First-principles data

monoclinic Pt4SSe5Te2 in No. 6, neutral S_Pt defect (next to 4 Se and 2 Te), 24-atom cell by OFR2 -> N(E) within ~0.4 eV of EF 0.254 states/eV per atom
rhombohedral Cs2KNp3S8 in No. 160 by r2SCAN+rVV10 shifted to the HSE06 gap -> n(0) 2.37, electronic contribution to the dielectric constant 5.61, refractive index n (λ = 589 nm) 2.23, birefringence in the long-wavelength limit 0.406, birefringence at 589 nm 0.087, E_onset (direct absorption, α = 1/μm) 1.36 eV
Dion–Jacobson layered perovskite CsBa2Nb3O10 by DFT (r2SCAN) -> wavenumber of the most intense Raman band 183 cm-1, percentage contribution of the strongest mode to the total integrated Raman intensity 33, differential Raman cross section per unit volume of the strongest line 620 ×10⁻⁹ per cm per sr, total Raman scattering efficiency 1900 ×10⁻⁹ per cm per sr, average electronic dielectric constant 4.40
n-butane (C4H10), -1.2% biaxial strain in the (001) plane by SCAN -> computed electronic band gap 7.50 eV
Ce3WO6Cl3 in P63/m by hybrid DFT (HSE06) -> computed lowest direct bandgap 2.91 eV
cubic LiMgAuSn in No. 216, 119Sn Mössbauer parameters by DFT (r2SCAN) -> isomer shift (IS) at the Sn site relative to CaSnO3 or SnO2 1.81 mm/s, quadrupole splitting (QS) at the Sn site 0.00 mm/s
YIr2P2 in P4/nmm by HISS -> N(E) within ~0.2 eV of EF 0.239 states/eV per atom
tetragonal Ti2FeCoIr2Al2 in No. 115 by DFT (r2SCAN) -> stiffness coefficient c11 398 GPa, stiffness coefficient c12 112 GPa, stiffness coefficient c13 149 GPa, stiffness coefficient c33 360 GPa, stiffness coefficient c44 144 GPa, stiffness coefficient c66 105 GPa
Zr2N2O in I4/mmm by DFT (PBEsol) -> low-frequency dielectric constant 14.8
orthorhombic RuCoNi2 in No. 44, -0.75% uniaxial strain along [001] by DFT (r2SCAN) -> N(E) within ~0.2 eV of EF 0.890 states/eV per atom, average Fermi velocity 3.030 10⁵ m/s, spin polarization ratio near the Fermi energy -52.52 %, maximum local spin moment 1.867 μ_B
cubic SrS (strontium sulfide) in No. 221, conduction electrons by r2SCAN with spin–orbit coupling -> largest ratio of power factor to scattering time at 300 K 10 ×10¹⁰ W/(m K² s), largest ratio of power factor to scattering time at 600 K 36 ×10¹⁰ W/(m K² s), largest ratio of power factor to scattering time at 900 K 69 ×10¹⁰ W/(m K² s)
CdI2-type VI2 in P-3m1, (0001) surface, ending in I over V, from the bulk band edges by r2SCAN+U+rVV10 -> CBM depth below vacuum 2.98 eV